According to r2SCAN shifted to the HSE06 gap, Nd2Cu2O2SeS [P4mm] (remark: 4f levels left out) has a computed energy difference ΔE (absorption onset minus band gap) of 0.07 eV, a lowest photon energy with direct absorption coefficient α_dir ≥ 10 μm⁻¹ of 3.48 eV, an α_dir(589 nm) of 0.00 per μm and a maximum theoretical PV efficiency for a 0.5-micrometer-thick absorber (direct absorption only) of 7.7 %.
According to r2SCAN shifted to the HSE06 gap, LaAuO [#129] has a computed energy difference ΔE (absorption onset minus band gap) of 0.51 eV, a lowest photon energy with direct absorption coefficient α_dir ≥ 10 μm⁻¹ of 0.94 eV, an α_dir(589 nm) of 34 per μm and a maximum theoretical PV efficiency for a 0.5-micrometer-thick absorber (direct absorption only) of 6.3 %.